First-principles data

Q: What does r2SCAN meta-GGA give for RbMnZrS3 [Cmcm]?
A: The energy above hull is 16 meV/atom, the cohesive energy is 4.65 eV/atom, the states at Fermi level is 0.22 per eV per atom, the unenhanced Sommerfeld coefficient is 3.06 mJ/(mol K²) and the density is 3.82 g/cm³.

Q: What does r2SCAN meta-GGA give for Fe5Ni6Ge [Immm]?
A: The energy above hull is 21 meV/atom, the cohesive energy is 4.71 eV/atom, the states at Fermi level is 0.52 per eV per atom, the unenhanced Sommerfeld coefficient is 14.8 mJ/(mol K²) and the density is 8.59 g/cm³.

Task: estimate the r2SCAN+U result for La2NiFeO6 [C2/m].
Answer: energy above hull 11 meV/atom, states at Fermi level 0.12 per eV per atom, unenhanced Sommerfeld coefficient 2.7 mJ/(mol K²) and density 6.88 g/cm³

Task: estimate the r2SCAN meta-GGA result for Co7Ga3 [C2/m].
Answer: energy above hull 4 meV/atom, cohesive energy 4.27 eV/atom, states at Fermi level 0.48 per eV per atom, unenhanced Sommerfeld coefficient 11.3 mJ/(mol K²) and density 8.93 g/cm³

Task: estimate the r2SCAN meta-GGA result for La6Ru3Au [P21/m].
Answer: energy above hull 34 meV/atom, cohesive energy 4.98 eV/atom, states at Fermi level 0.64 per eV per atom, unenhanced Sommerfeld coefficient 15.1 mJ/(mol K²), density 7.68 g/cm³ and formation energy with spin-orbit coupling -0.389 eV/atom

Task: estimate the r2SCAN meta-GGA result for ordered Hf0.5ZrTi0.5Cu [P4mm].
Answer: energy above hull 13 meV/atom, cohesive energy 5.16 eV/atom, states at Fermi level 0.54 per eV per atom, unenhanced Sommerfeld coefficient 3.81 mJ/(mol K²), density 8.22 g/cm³ and formation energy with spin-orbit coupling -0.122 eV/atom

Task: estimate the r2SCAN meta-GGA result for La2ScZrAs4 [P2/m].
Answer: energy above hull 34 meV/atom, cohesive energy 5.25 eV/atom, states at Fermi level 0.25 per eV per atom, unenhanced Sommerfeld coefficient 4.72 mJ/(mol K²) and density 6.03 g/cm³

Task: estimate the r2SCAN meta-GGA result for Sr2RuCu3Ge4 [P-4m2].
Answer: energy above hull 67 meV/atom, cohesive energy 4.08 eV/atom, states at Fermi level 0.44 per eV per atom, unenhanced Sommerfeld coefficient 10.5 mJ/(mol K²) and density 6.80 g/cm³